Computed values

Calculations on Mo$_{4}$RhB$_{4}$ in C2/m, no. 12 with PET-MAD, harmonic, at constant volume, on a structure that the potential relaxed and DFT didn't yield a harmonic heat capacity at 298 K by a learned potential of 174.6 J/(mol K).